TaWAl10 (P312) by r²SCAN -> unit cell volume (12 atoms) 185.6 Å³
Pd6Ni (C2/m) by r²SCAN -> unit cell volume (Z = 2) 203.0 Å³, volume per atom 14.50 Å³
ScAgTe2 (P-421m) by MS0 -> unit cell volume (Z = 2) 212.6 Å³
Mn3CoPt2Ni2 (C2/m) by SevenNet-0 (machine-learned potential) (remark: doubtful: it relaxed to a cell whose proportions differ from the given one's by over 8%) -> unit cell volume (16 atoms) 212.4 Å³
InGaN2 (Pmn21) by GFN1-xTB (tight binding) -> unit cell volume (8 atoms) 119.2 Å³
ZnNi4O5 (C2/m) by r2SCAN+U -> unit cell volume 185.2 Å³, number of formula units Z 2, volume per atom 9.260 Å³
KLiMnF4 (P63) by PBE+U -> unit cell volume 254.2 Å³, number of formula units Z 2, volume per atom 18.16 Å³
C15 LaRh2 (Fd-3m) by r²SCAN -> unit cell volume 447.6 Å³, number of atoms in the cell 24
rock-salt SrO (Fm-3m) by GGA-PBE -> unit cell volume (Z = 4) 141.1 Å³
Cu2GaAlS4 (P1) by GGA-PBEsol (remark: doubtful: it relaxed to a cell whose proportions differ from the given one's by over 8%) -> unit cell volume 291.3 Å³, number of formula units Z 2
LaYZnAl (F-43m) by r²SCAN -> unit cell volume (Z = 4) 405.3 Å³
Pt5Ag4 (I4/mmm) by r²SCAN -> unit cell volume (18 atoms) 287.4 Å³
Cs2PdBr5 (I4/mmm) by HSEsol -> unit cell volume (Z = 8) 2359 Å³
YVB4 (Pbam) by r²SCAN -> unit cell volume (24 atoms) 240.0 Å³
rhombohedral perovskite LaCuO3 by GGA-PBEsol -> unit cell volume (hexagonal axes, Z = 6) 338.9 Å³
HfZrSn2S8 (I-4m2) by MACE-MPA-0 (machine-learned potential) -> unit cell volume (24 atoms) 569.7 Å³
KPF6 (R-3) by r2SCAN+rVV10 -> unit cell volume (hexagonal axes) 297.1 Å³, number of atoms in the cell 24
Y3RuO7 (C2221) by r²SCAN -> unit cell volume 568.5 Å³, number of formula units Z 4, volume per atom 12.92 Å³
Sn4SSe2Te (Cm) by GGA-PBEsol -> unit cell volume 427.8 Å³, number of formula units Z 2, volume per atom 26.74 Å³
ZnHgTe2 (P-4m2) by RPBE -> unit cell volume 139.6 Å³, number of formula units Z 1, volume per atom 34.91 Å³
PdCo (R-3m) by GGA-PBE -> unit cell volume (hexagonal axes, 6 atoms) 80.17 Å³
bcc Ar (Im-3m) by DFT-LDA -> unit cell volume (2 atoms) 61.37 Å³
TiCu2 (P6/mmm) by EAM (force field) -> unit cell volume 42.07 Å³, number of atoms in the cell 3
Sn2Pb3Se2Te3 (R3m) by MACE-MPA-0 (machine-learned potential) -> unit cell volume (hexagonal axes) 969.4 Å³, number of formula units Z 3, volume per atom 32.31 Å³
BaAl2HfO6 (P4/mmm) by GGA-PBE -> unit cell volume 106.9 Å³, number of atoms in the cell 10
MgCdSe2 (R3m) by vdW-DF-C09 -> unit cell volume (hexagonal axes) 333.7 Å³, number of atoms in the cell 12
InAl2GaSb3As (Pm) by GGA-PBEsol -> unit cell volume 229.9 Å³, number of formula units Z 1, volume per atom 28.74 Å³
MgIn2SiN4 (I-42m) by GGA-PBEsol -> unit cell volume 206.5 Å³, number of atoms in the cell 16
TiAg (P4/mmm) by PET-OMat-S (machine-learned potential) -> unit cell volume 34.42 Å³, number of formula units Z 1
KBaSb (P63/mmc) by PET-OMat-S (machine-learned potential) -> unit cell volume 239.4 Å³, number of formula units Z 2, volume per atom 39.90 Å³
SrAg3Si (P4/nmm) by r²SCAN -> unit cell volume 217.1 Å³, number of atoms in the cell 10
Cu4Cd2SnSiS2Se6 (Cm) by r²SCAN -> unit cell volume 723.6 Å³, number of formula units Z 2, volume per atom 22.61 Å³